Within r2SCAN meta-GGA, LiBeP [P4/nmm, tetragonal] is found to have a shear modulus of 46 GPa and a Young's modulus of 112 GPa.
Within r2SCAN meta-GGA, Cs3NaTe2 [Cmcm, orthorhombic] is found to have a magnetic moment of 0.0 μB per atom.
Within r2SCAN+rVV10, SeIBr2 [Imm2, orthorhombic] is found to have a formation energy of 0.0 eV per atom.
Within r2SCAN meta-GGA, Zr2Cu4Zn [R-3m, rhombohedral] is found to have a density of 7.84 g/cm³, an energy above competing phases of 50 meV/atom, a cohesive energy of 4.23 eV/atom and a states at Fermi level of 0.66 per eV per atom.
Within r2SCAN with spin-orbit coupling, CaPb2GeS4 [R-3m, rhombohedral] is found to have a spin splitting at the valence edge in r2SCAN of 0.000 meV, a Rashba coefficient of the valence edge in r2SCAN of 0.00 eV Å, a spin splitting at the conduction edge in r2SCAN of 0.000 meV, a Rashba coefficient of the conduction edge in r2SCAN of 0.00 eV Å and a valley splitting of the valence edge in r2SCAN of 0.000 meV.
Within G0W0@r2SCAN (with r2SCAN's spin-orbit coupling added), rhombohedral KIO3 [R3m] is found to have a calculated least direct gap by G0W0 with spin-orbit coupling of 4.16 eV and a calculated excess of the least direct gap over the band gap by G0W0 with spin-orbit coupling of 0.00 eV.
Within r2SCAN+rVV10, Y2SnSbTe2 [P-4m2, tetragonal] is found to have a density of 6.70 g/cm³, an energy above competing phases of 32 meV/atom, a cohesive energy of 4.56 eV/atom and a states at Fermi level of 0.33 per eV per atom.
Within PBEsol on HSE06 bands + SOC, zinc-blende CdS is found to have an electron mobility at 300 K (mean over directions) of 383.9 cm²/(V s) and a hole mobility at 300 K (mean over directions) of 29.18 cm²/(V s). When CdS (F-43m) is measured, the electron mobility is 20 cm²/(V s) (sphalerite). When CdS (wurtzite, P63mc) is measured, the hole mobility is 50 cm²/(V s) (300 K).